Simulation summary

Crystal & Symmetry & Functional & Formation energy per atom [eV per atom] \\
\hline
C6H2K2N2O4 & Pnma, no. 62 & r2SCAN+rVV10 & -0.8 \\
V6PtGe & Pm-3 & r²SCAN & -0.4 \\
Sr2LaO3 & R-3m & r2SCAN+rVV10 & -3.0 \\
ZrRh2 & C2/m, no. 12 & r²SCAN & -0.8 \\